CuAl7 [P4/mmm] | r²SCAN+SOC | unit cell volume (Z = 1): 122.2 Å³
LuIr3B2 [P6/mmm] | r²SCAN | unit-cell volume: 79.02 Å³ | number of formula units Z: 1
KAgF3 (potassium trifluoroargentate(II)) [Pnma] | HSE | conventional cell volume (20 atoms): 332.6 Å³
In4GaScN6 [P3] | GFN1-xTB (tight binding) | unit cell volume (Z = 1): 164.8 Å³
Y2IrPdC [P4/mmm] | GGA-PBEsol | unit cell volume (Z = 1): 91.78 Å³
Ru6Rh7Co [P3m1] | MACE-MPA-0 (machine-learned potential) | cell volume (Z = 1): 192.9 Å³
BaC4O4 [I41/amd] | MACE-MPA-0 (machine-learned potential) | cell volume (36 atoms): 629.6 Å³ | volume per atom: 17.49 Å³
Sr4Ir4CdInSi2 [I4mm] | GGA-PBEsol | volume of the unit cell: 568.3 Å³ | number of formula units Z: 2
Cd3Mg2S3Te2 [I-4m2] | GGA-PBEsol | unit cell volume (20 atoms): 551.8 Å³
In5PAs4 [I-4m2] | GGA-PBE | cell volume V: 579.4 Å³ | number of atoms in the cell: 20
HoFe2Ge2 [I4/mmm] | r²SCAN+rVV10 | unit cell volume (Z = 2): 162.9 Å³
NbSnO4 [P2/c] | GGA-PBE | unit cell volume (12 atoms): 156.9 Å³